LDA gives Sr4Cl7F (#215) (remark: doubtful: the cell and its end members may not have kept one structure) an energy of mixing from SrF2 and SrCl2 in the Fm-3m structure of 66.98 meV/atom.